DFT (r2SCAN) gives Y12ZrIn3 in P4/mmm a magnetic moment of 3.19 μB/formula unit.
DFT (r2SCAN) gives monoclinic YRhMoO6 in No. 14 a magnetic moment of 0.00 μB/formula unit.
r²SCAN+rVV10 predicts that CsAuSiS3 in C2/m has a total magnetic moment of 0.00 μB per formula unit.
DFT (r2SCAN) gives orthorhombic SrHgGeSe4 in No. 40 a total magnetic moment of 0.00 μB per formula unit.
DFT (r2SCAN) gives tetragonal SrLa2YFe in No. 123 a total magnetic moment of 0.00 μB per formula unit.
DFT (r2SCAN) gives cubic EuIrAgH6 in No. 216 a magnetic moment per formula unit of 7.00 μB.
PBE+U gives rhombohedral MnFeO3 in No. 161 (remark: another spin order may be lower) a magnetic moment per formula unit of 8.76 μB.
DFT (PBEsol) gives tetragonal PtNi6Cu in No. 123 (remark: another spin order may be lower) a magnetic moment of 3.47 μB per formula unit.
DFT (r2SCAN) gives tetragonal UMnGa5 in No. 123 a total magnetic moment of 0.00 μB per formula unit.
DFT (PBEsol) predicts that cubic Ca6GaGeN2 in No. 225 has a net moment of 0.00 μB/formula unit.
DFT (r2SCAN) predicts that orthorhombic ErNi4Ge in No. 65 (remark: 4f moments left out) has a total spin moment of 0.00 μB/formula unit.
r²SCAN+D4 gives trigonal Nb2S5 in No. 150 a total spin moment of 0.00 μB per formula unit.